Calculated properties

| crystal | space group | functional | energy above the ground-state hull [meV per atom] | cohesive energy [eV atom⁻¹] | density of states at the Fermi level [per eV per atom] | Sommerfeld constant without mass enhancement [mJ/(mol K²)] | crystallographic density Dx [g cm⁻³] |
|---|---|---|---|---|---|---|---|
| YMnGe | P4/nmm | DFT (r2SCAN) | 0.0 | 4.46 | 0.25 | 1.80 | 5.98 |
| monoclinic Pd4Cu2B | No. 12 | DFT (r2SCAN) | 62 | 4.48 | 0.32 | 5.18 | 10.1 |